In3B5P6As2 (R3m)
functional: PET-OMAD-S (machine-learned potential)
cell volume (hexagonal axes): 761.2 Å³
number of atoms in the cell: 48
volume per atom: 15.86 Å³

cesium gallium tin telluride CsGaSnTe₄ (I222, no. 23)
functional: DFT (r2SCAN)
cell volume (14 atoms): 618.8 Å³

tungsten titanium tin sulfide WTiSn₂S₈ (C2/m, no. 12)
functional: DFT-PBEsol
cell volume: 519.1 Å³
number of formula units Z: 2
volume per atom: 21.63 Å³

C10H8Br2CdI2N2 (P21/c)
functional: r2SCAN+rVV10
cell volume (50 atoms): 753.0 Å³

yttrium magnesium carbide Y₆Mg₂₃C (Fm-3m, no. 225)
functional: DFT (r2SCAN)
cell volume (Z = 4): 2860 Å³

silver aluminum diselenide (P-4m2, no. 115)
functional: r2SCAN+D3(BJ)
cell volume: 96.98 Å³
number of atoms in the cell: 4
volume per atom: 24.25 Å³

manganese carbide Mn₃C₂ (Cmcm, no. 63)
functional: DFT (r2SCAN)
cell volume: 183.6 Å³
number of atoms in the cell: 20
volume per atom: 9.180 Å³

magnesium zinc oxide MgZnO₂ (Pmn2₁, no. 31)
functional: DFT-PBEsol
cell volume: 94.86 Å³
number of formula units Z: 2

AuGe (Cmmm)
functional: DFT (r2SCAN)
cell volume: 1144 Å³
number of formula units Z: 28
volume per atom: 20.43 Å³

barium palladium oxide Ba₃PdO (R-3, no. 148)
functional: r2SCAN+rVV10
cell volume (hexagonal axes): 957.9 Å³
number of formula units Z: 6
volume per atom: 31.93 Å³

CuPdGaO4 (Imma)
functional: DFT (r2SCAN)
cell volume (28 atoms): 301.8 Å³

Ba4MgIn3 (R-3m)
functional: DFT-PBEsol
cell volume (hexagonal axes, 24 atoms): 884.3 Å³

Zn₁₂Ti₂₃GeO₆₀ (Cm, no. 8)
functional: DFT (r2SCAN)
cell volume (Z = 2): 2532 Å³

magnesium zirconium tantalum oxide MgZrTa₂O₈ (P2, no. 3)
functional: MACE-MPA-0 (machine-learned potential)
cell volume (Z = 1): 144.6 Å³

MgMoB4 (Cmcm)
functional: DFT (r2SCAN)
cell volume: 211.7 Å³
number of formula units Z: 4
volume per atom: 8.820 Å³

HfMo intermetallic (P4/nmm, no. 129)
functional: DFT-PBE
cell volume: 74.88 Å³
number of formula units Z: 2

rubidium gold bromide Rb₃AuBr₂ (I4/mmm, no. 139)
functional: DFT (r2SCAN)
cell volume (12 atoms): 501.1 Å³

Hf₂Ag intermetallic (I4/mmm, no. 139)
functional: DFT-PBE
cell volume: 124.9 Å³
number of formula units Z: 2
volume per atom: 20.82 Å³

YPtAl₂ intermetallic (Cmcm, no. 63)
functional: DFT (r2SCAN)
cell volume (Z = 4): 304.3 Å³

ReSbO₆ (P2₁/m, no. 11)
functional: DFT (r2SCAN)
cell volume (Z = 2): 196.8 Å³
volume per atom: 12.30 Å³

indium gallium phosphide In₃GaP₄ (I-43m, no. 217)
functional: DFT (r2SCAN)
cell volume: 320.3 Å³
number of formula units Z: 2

Ta₂Mo₉ intermetallic (C2/m, no. 12)
functional: DFT-PBEsol
cell volume (Z = 2): 345.9 Å³

Ag2MgSiS4 (Pc)
functional: DFT (r2SCAN)
cell volume: 346.7 Å³
number of atoms in the cell: 16
volume per atom: 21.67 Å³

Ba₅Sr₄Mg intermetallic (P4/mmm, no. 123)
functional: SevenNet-l3i5 (machine-learned potential)
cell volume: 573.7 Å³
number of atoms in the cell: 10